| Crystal | Symmetry | System | Functional | Remark | Formation energy [eV/atom] | measured |
|---|---|---|---|---|---|---|
| BaCu3O4 | Cmmm | - | hybrid DFT (HSE06) | - | -1.23 | - |
| Ag1 Au1 Sb4 | P2/m, monoclinic | - | optB86b-vdW | doubtful: it includes the strain energy of another functional's geometry | 0.04 | - |
| Ge4 Ni3 Pt2 | P3m1, trigonal | - | DFT (PBEsol) | - | -0.37 | - |
| ordered TlSbTe<sub>0.25</sub>S<sub>1.75</sub> | P1, triclinic | - | vdW-DF-cx | - | -0.30 | - |
| Mg2ScWS5O | P1 | - | SCAN+rVV10 | doubtful: it includes the strain energy of another functional's geometry | -1.51 | - |
| In1 Sb2 Se4 | C2/m, monoclinic | ordered C2/m structure with 47% unlike-atom pairs | MACE-MPA-0 (machine-learned potential) | doubtful: it includes the strain energy of another functional's geometry | -0.30 | - |
| Mo1 Rh4 Ti5 | P4/mmm, tetragonal | - | DFT (r2SCAN) | - | -0.71 | - |
| ordered Cs<sub>0.5</sub>Na<sub>0.5</sub>AcO<sub>2</sub> | Cmcm, orthorhombic | - | DFT (r2SCAN) | - | -2.73 | - |
| B1 Cu1 Ni2 | Pnma, orthorhombic | - | DFT (r2SCAN) | - | -0.16 | - |
| Ge1 La6 Sn2 Te3 | C2/m, monoclinic | - | r2SCAN+rVV10 | - | -1.44 | - |
| Cu1 Ge1 I1 La1 | R-3m, rhombohedral | - | rev-vdW-DF2 | - | -0.88 | - |
| RaCoO3 | P63/mmc | - | r2SCAN+U | - | -1.90 | - |
| Ir1 Pt1 Si2 | Pmc2<sub>1</sub>, orthorhombic | - | vdW-DF-C09 | - | -0.72 | - |
| olivine MgFeSiO<sub>4</sub> | - | - | r2SCAN+U | - | -2.68 | - |
| S10 Ta4 Ti1 | R3m, rhombohedral | - | DFT (r2SCAN) | - | -1.23 | - |
| Au2 S2 Sc7 | Imm2, orthorhombic | - | DFT (r2SCAN) | - | -1.09 | - |
| alpha-CsCl | Pm-3m | - | DFT (r2SCAN) | - | -2.25 | formation enthalpy = -443.04 kJ/mol, or -2.2959 eV/atom (298 K) |
| Na1 Tl2 | I4/mmm, tetragonal | - | DFT (r2SCAN) | - | -0.13 | - |
| ordered Zr<sub>0.5</sub>Ti<sub>0.5</sub>PdCuIn | P-4m2, tetragonal | - | DFT (r2SCAN) | - | -0.47 | - |
| Ba2 Cd1 F6 | I4/mmm, tetragonal | - | r2SCAN+D3(BJ) | doubtful: it includes the strain energy of another functional's geometry | -3.54 | - |
| As1 Bi2 Sc3 | Fddd, orthorhombic | - | r2SCAN+rVV10 | - | -1.08 | - |
| Ag3 Bi1 Te3 | R-3, rhombohedral | - | r2SCAN+rVV10 | - | -0.11 | - |
| Co1 Ni2 Ru1 Si4 | P4mm, tetragonal | - | DFT (PBEsol) | - | -0.56 | - |
| C<sub>7</sub>H<sub>12</sub>N<sub>4</sub>O<sub>5</sub> | P2<sub>1</sub>, monoclinic | - | r2SCAN+rVV10 | - | -0.35 | - |
| Cu1 Hf2 N4 Y1 | Cmcm, orthorhombic | - | DFT (r2SCAN) | doubtful: it includes the strain energy of another functional's geometry | -1.61 | - |
| Ni1 Sn2 | Pnnm, orthorhombic | - | AM05 | - | -0.19 | - |
| Ag3 F12 Sr1 | R-3c, rhombohedral | - | DFT (r2SCAN) | - | -1.64 | - |
| BaPdAg | P-6m2 | - | DFT (r2SCAN) | - | -0.41 | - |
| rock-salt BaSe | Fm-3m, cubic | - | revPBE+D3 | - | -2.10 | formation enthalpy = -89 kcal/mol (298.15 K) |
| Ag2ZnIn2S5 | C2221 | - | DFT (r2SCAN) | - | -0.65 | - |
| Ag2 Cd1 S3 Se1 Sn1 | Pm, monoclinic | - | DFT (r2SCAN) | - | -0.39 | - |
| Au2 Cd1 Pb1 S2 Se2 | Fmm2, orthorhombic | - | DFT (r2SCAN) | - | -0.21 | - |